{"compound": "Sr4CaTa3O12", "space_group": "Im-3m, cubic", "method": "r²SCAN", "energy above the ground-state hull [meV atom⁻¹]": 95, "atomization energy per atom [eV atom⁻¹]": 6.57, "N(E_F) [per eV per atom]": 0.25, "bare Sommerfeld coefficient [mJ/(mol K²)]": 11.8, "density ρ [g/cc]": 6.82, "energy of formation including the spin-orbit interaction [eV atom⁻¹]": -3.208}
{"compound": "La3Pd2Pt2Ge4", "space_group": "Immm, orthorhombic", "method": "r²SCAN", "energy above the ground-state hull [meV atom⁻¹]": 57, "atomization energy per atom [eV atom⁻¹]": 5.27, "N(E_F) [per eV per atom]": 0.61, "bare Sommerfeld coefficient [mJ/(mol K²)]": 15.7, "density ρ [g/cc]": 9.24, "energy of formation including the spin-orbit interaction [eV atom⁻¹]": -0.999}